Computed values

## ZnCaBaTe3 (Cmcm), shear strain of +4.5% between the [001] and [100] directions
DFT-r2SCAN results
strain energy per atom: 4.247 meV atom⁻¹
shearing stress (τ): 0.895 GPa

## Al5CuRh6 (C2/m)
DFT-HSE06 results
DOS within ~0.4 eV of EF: 0.199 states/eV per atom

## polar Dion–Jacobson phase Nb2NdCsO7
DFT-r2SCAN results
mean Cs Bader volume: 33.1 Å3
mean Nd Bader volume: 15.5 Å3
mean Nb Bader volume: 9.4 Å3
mean O Bader volume: 14.5 Å3

## melt-quenched amorphous tantalum-oxygen (28.6 at.% Ta and 71.4 at.% O), Cu on the Ta site
DFT-HSE06 results
remark: this method failed its lab check; a learned potential made the glass; often metastable
std. dev. of the -1/-2 charge transition level (above VBM, over sites): 0.29 eV

## TiCu6GeS8 (F-43m)
DFT-r2SCAN results
Cu 3d PDOS at EF (states/eV/Cu atom): 1.05
Ti 3d PDOS at EF (states/eV/Ti atom): 0.62
Ge 4s PDOS at EF (states/eV/Ge atom): 0.007
Ge 4p PDOS at EF (states/eV/Ge atom): 0.027
S 3p PDOS at EF (states/eV/S atom): 0.89

## SiGeS4 (I4_1/a)
MACE-MPA-0+D3(BJ) (machine-learned potential) results
bulk modulus: 23 GPa

## ZnV2O4 (P1)
r²SCAN+U results
mean Zn Bader volume: 10.0 Å3
mean V Bader volume: 8.1 Å3
mean O Bader volume: 12.2 Å3

## half-Heusler NiScSb, carriers: holes
a thermal average over PBEsol's bands (fitted to HSE06's, with spin-orbit coupling) results
hole transport effective mass m*σ from HSE06 bands: 0.411 mₑ

## Ba2MgSe3 (Immm)
TASK results
average electron effective mass: 0.43 mₑ

## TaZrSr2O6 (I4/m)
DFT-PBEsol results
volume per atom: 13.3 Å³/atom

## Sr2NiPtO6 (Cm)
r²SCAN+U results
remark: has imaginary modes
frequency of the most unstable phonon mode: -58 cm-1

## MnWNb2 (P4/mmm)
DFT-r2SCAN results
L*: 83
CIELAB a*: 1
b* value: 5
C*: 5